tetragonal Be1 Ge2 Sb4 Zn1 (space group I-4) by r2SCAN meta-GGA → unit-cell volume 430.3 Å³, number of formula units Z 2
Hg6S5Se (space group C222) by DFT (PBEsol) → conventional cell volume 621.8 Å³, number of formula units Z 2, volume per atom 25.91 Å³
monoclinic Al1 Cd4 In1 Si2 Sr2 (space group C2) by r2SCAN+SOC → volume of the unit cell 477.0 Å³, number of formula units Z 2
In2Ge2S7 (space group C2/m) by vdW-DF-cx → unit cell volume (Z = 2) 544.9 Å³, volume per atom 24.77 Å³